Calculations on HgV₂O₆ (mercury(II) metavanadate) (Amm2, #38) with r²SCAN+D3(BJ)-ATM yield a unit-cell volume of 313.8 Å³ and a number of formula units Z of 2.

Calculations on KPa₂ScP₄ (R3̄m, #166) with DFT-r2SCAN yield a unit-cell volume (hexagonal axes, 24 atoms) of 573.1 Å³.

Calculations on Al₂S₃ (dialuminum trisulfide) (I4₁md, #109) with DFT-PBEsol yield a unit cell volume of 471.1 Å³ and a number of atoms in the cell of 20.

With DFT-r2SCAN, we obtain for Ti₅AuIn₄ (P4/mmm, #123) a volume of the unit cell (Z = 1) of 184.6 Å³.

Calculations on Ba₃PSb (Pmmn, #59) with PET-OMAD-S (machine-learned potential) yield a cell volume V (Z = 2) of 385.0 Å³.

With SevenNet-l3i5+D3(BJ) (machine-learned potential), we obtain for Ga₂AlAs₃ (I4̄m2, #119) a unit cell volume of 275.6 Å³ and a number of atoms in the cell of 12.

With DFT-r2SCAN, we obtain for ScPt₅Ge (P4/mmm, #123) a unit cell volume of 112.8 Å³ and a number of atoms in the cell of 7.

Calculations on C₆H₉F₆NdO₉ (P1̄, #2) with r²SCAN+rVV10 yield a unit-cell volume (62 atoms) of 634.3 Å³ and a volume per atom of 10.23 Å³.

With OFR2, we obtain for dolomite-type SrMgC₂O₆ a volume of the conventional unit cell (hexagonal axes) of 341.1 Å³ and a number of atoms in the cell of 30.

Calculations on LaYTe₂O₂ (Aea2, #41) with SevenNet-0 (machine-learned potential) yield a cell volume of 540.4 Å³ and a number of atoms in the cell of 24.

Calculations on Na2InPb (F-43m) with SevenNet-l3i5 (machine-learned potential) yield a unit cell volume (Z = 4) of 451.5 Å³.

With PET-OMat-S (machine-learned potential), we obtain for VWSi₄ (Amm2, #38) a volume of the conventional unit cell (12 atoms) of 161.3 Å³ and a volume per atom of 13.44 Å³.